* LuBiTe<sub>2</sub>S (space group Pnma): r2SCAN+D4 magnetic moment per formula unit 0.00 μB